Calculations on TiPt₂Zn₂ (C2/m) with SevenNet-l3i5 (machine-learned potential) yield a unit-cell volume of 149.8 Å³, a number of atoms in the cell of 10 and a volume per atom of 14.98 Å³.

Calculations on TaO2Cl (Cmcm) with DFT-HSE06 yield a unit cell volume (16 atoms) of 315.5 Å³.